Simulation summary

| compound | symmetry | functional | result |
|---|---|---|---|
| NbCoSn half-Heusler | - | SevenNet-0+D3(BJ) (machine-learned potential) | unit cell volume (Z = 4) 207.1 Å³ |
| YNi2B2C | I4/mmm | r2SCAN | unit cell volume (12 atoms) 128.9 Å³ |
| CdZnO2 | R3m | PBEsol | unit cell volume (hexagonal axes) 330.7 Å³; number of formula units Z 6 |
| AgCu₄NiIn₂ | Pm | LDA | unit cell volume 110.3 Å³; number of formula units Z 1; volume per atom 13.79 Å³ |